Computed values

r²SCAN with HSE06 band edges predicts that O vacancy in CaNb2O4 in Pbcm (site 4d at 0.49 0.64 0.25) has an emission FWHM at 300 K for hole capture in charge state -1 of 0.33 eV.
r²SCAN with HSE06 band edges gives a vacant barium site (VBa) in Ba2ZnTeO6 in No. 166 (6c (0, 0, 0.28)) (remark: The perfect crystal gains by a distortion that a defect or a carrier set off in another calculation, so it is probably unstable at 0 K, and these numbers are for the undistorted form) a full width at half maximum of the emission band at 300 K for electron capture at charge -1 of 0.72 eV.
r²SCAN with HSE06 band edges predicts that Ga vacancy in GaAl2N3 in Cm (site 2a at 0.33 0 0.66) has a full width at half maximum of the emission band at 300 K for electron capture at charge 0 of 0.46 eV.
r²SCAN with HSE06 band edges gives a substitutional phosphorus impurity at the sulfur site (PS) in rocksalt CdS an emission FWHM at 300 K for hole capture in charge state -1 of 0.29 eV.
r²SCAN with HSE06 band edges gives thallium on the lithium site (TlLi) in Li5TlO4 in No. 137 (8f lattice site located at 0.12, 0.88, 0.25) (remark: further charges may be stable) an emission FWHM at 300 K for hole capture in charge state +1 of 0.53 eV.
r²SCAN with HSE06 band edges gives interstitial lithium (Li_i) in Li2HfO3 in No. 15 (remark: further charges may be stable) an emission FWHM at 300 K for hole capture in charge state 0 of 0.75 eV.
r²SCAN with HSE06 band edges predicts that V on Li's site in LiInMo3O8 in P3m1 (remark: further charges may be stable) has a full width at half maximum of the emission band at 300 K for electron capture at charge +2 of 0.36 eV.
r²SCAN with HSE06 band edges predicts that interstitial oxygen (O_i) in ceria (CeO2) (remark: further charges may be stable) has an emission FWHM at 300 K for hole capture in charge state -2 of 0.44 eV.
r²SCAN with HSE06 band edges predicts that a vacant sulfur site (VS) in Mg2SeS in No. 166 has an emission FWHM at 300 K for hole capture in charge state +1 of 0.51 eV.
r²SCAN with HSE06 band edges predicts that a substitutional magnesium impurity at the thulium site (MgTm) in RbTmO2 in No. 166 has a full width at half maximum of the emission band at 300 K for electron capture at charge 0 of 0.66 eV.
r²SCAN with HSE06 band edges gives a substitutional chlorine impurity at the oxygen site (ClO) in benitoite-type BaSi4O9 (12l site at (0.11, 0.44, 0.11)) an emission FWHM at 300 K for hole capture in charge state -1 of 0.89 eV.
r²SCAN+rVV10 with HSE06 band edges gives a substitutional yttrium impurity at the thorium site (YTh) in beta-ThCl4 (remark: further charges may be stable) a full width at half maximum of the emission band at 300 K for electron capture at charge 0 of 0.71 eV.
r²SCAN with HSE06 band edges predicts that interstitial indium (In_i) in cubic ZnIn2S4 (remark: further charges may be stable) has an emission FWHM at 300 K for hole capture in charge state +2 of 0.32 eV.
r²SCAN with HSE06 band edges predicts that silicon on the magnesium site (SiMg) in monoclinic Ba2MgSi2O7 (remark: further charges may be stable) has an emission FWHM at 300 K for hole capture in charge state 0 of 0.87 eV.
r²SCAN with HSE06 band edges gives a substitutional niobium impurity at the titanium site (NbTi) in BaTi2F10 in No. 15 (remark: further charges may be stable) an emission FWHM at 300 K for hole capture in charge state 0 of 0.62 eV.
DD-RSH-CAM gives interstitial scandium (Sc_i) in YScO3 in No. 73 (remark: further charges may be stable) an emission FWHM at 300 K for hole capture in charge state +2 of 0.65 eV.